Computed values

BaSrLaInO5 (Pnma)
functional: r²SCAN
cell volume: 606.6 Å³
number of atoms in the cell: 36

AlCrF5 (P-1, no. 2)
functional: r2SCAN+U
unit cell volume (14 atoms): 182.3 Å³

ZrP2 (P4/nmm, no. 129)
functional: r²SCAN
unit cell volume: 101.3 Å³
number of atoms in the cell: 6

Mg4La6BC (C2/m)
functional: SevenNet-0 (machine-learned potential)
conventional cell volume (Z = 2): 696.5 Å³
volume per atom: 29.02 Å³